{"compound": "tetragonal Ca5Zn4V6O24", "space_group": "I4_122", "system": "temperature: 300", "method": "r2SCAN+U", "lattice thermal conductivity along the c axis at room temperature (BTE, r2SCAN+U) [W/m-K]": 1.91}
{"compound": "trigonal YbZn2Sb2", "space_group": "P-3m1", "method": "r2SCAN", "a-axis plasma energy [eV]": 1.9, "c-axis plasma frequency [eV]": 1.1}